{"formula": "BaO₈Se₂Sr", "sg": "R3̄", "case": "substitutional N impurity at the O site (N_O) (4-fold site), 12.5% N doping", "xc": "r2SCAN", "total spin magnetic moment of the cell [μB]": 1, "highest spin magnetic moment among all atomic sites [μB]": 0.625}
{"formula": "AuK", "sg": "Pm3̄m", "xc": "r2SCAN", "small-sphere absorption in water over the 400–700 nm range [μm²/μm³]": 5.9, "small-sphere absorption in water over the 700–1350 nm range [μm²/μm³]": 0.02}
{"formula": "Au", "sg": "Fm-3m", "case": "+3% uniaxial strain along [110]", "expt.": "unstrained Au (Fm-3m): plasma energy 8.7 eV", "xc": "r2SCAN", "density of states N(E) averaged over approximately E_F ± 0.2 eV [states/eV per atom]": 0.270, "average Fermi velocity [10⁵ m/s]": 14.27, "Drude ħω_p (rms average over x, y and z) [eV]": 9.130, "directionally averaged resistivity–mean free path product [10⁻¹⁶ Ω m²]": 8.551, "stress along the uniaxial loading direction (positive for tension) [GPa]": 1.974}
{"formula": "Li₂NpPuS₄", "sg": "P2/m", "case": "Mössbauer signal from 237Np nuclei", "xc": "r2SCAN", "Np isomer shift relative to NpAl₂ [mm/s]": 20}
{"formula": "junction between Ge and Al₀.₁₈₇₅Ga₀.₈₁₂₅P₀.₅Sb₀.₅, strained to Ge (110)", "xc": "HSE06 + SOC", "remark": "this method failed a lab check: barrier for electrons", "conduction band lineup (Al₀.₁₈₇₅Ga₀.₈₁₂₅P₀.₅Sb₀.₅ measured from Ge) [eV]": 0.015}
{"formula": "P21/c Co2Al9(101) on Pmn21 Cu2MgSiSe4(110)", "xc": "r2SCAN+rVV10", "smallest cross-interface atomic separation [Å]": 2.41}
{"formula": "K₃PaS₆Sn₂", "sg": "C2/m", "case": "substitutional Sb impurity at the Sn site (Sb_Sn), growth conditions giving the lowest defect formation energy", "xc": "r2SCAN+rVV10 with HSE06 band edges", "remark": "further charges may be stable", "defect formation energy with E_F halfway between the VBM and CBM [eV]": 0.61}
{"formula": "CaZrCu4Al2", "sg": "P-6m2", "xc": "r2SCAN", "remark": "metallic, and in good metals electrons carry most of the heat", "B/G ratio": 1.69, "v_l [km s⁻¹]": 5.16, "v_t [km s⁻¹]": 2.97, "average acoustic velocity [km s⁻¹]": 3.30, "Debye temperature [K]": 384, "glass limit of κ_lat [W/m-K]": 0.95}
{"formula": "GaPo₂Rb", "sg": "I4/mcm", "xc": "r2SCAN+rVV10", "mean atomic volume [Å³/atom]": 35.8}
{"formula": "NiAs-type BaO", "sg": "P63/mmc", "case": "-1% biaxial strain in the (10-10) plane", "xc": "rigid-ion Morse (force field)", "E_strain [meV atom⁻¹]": 1.307, "average in-plane stress (tensile positive) [GPa]": -1.012}
{"formula": "PbBi4Te7", "sg": "P-3m1", "case": "electrons", "xc": "HSE06 + SOC", "thermoelectric power at 600 K and a carrier density of 1e+19 cm⁻³ [uV/K]": -77, "thermoelectric power at 600 K and a carrier density of 1e+20 cm⁻³ [uV/K]": -80}
{"formula": "RbCr(C₂O₄)₂·2H₂O", "sg": "C2/m", "xc": "r2SCAN+U", "average Bader volume per Rb atom [Å3]": 27.3, "average Bader volume per Cr atom [Å3]": 7.8, "average Bader volume per H atom [Å3]": 1.5, "average Bader volume per C atom [Å3]": 5.4, "average Bader volume per O atom [Å3]": 16.8}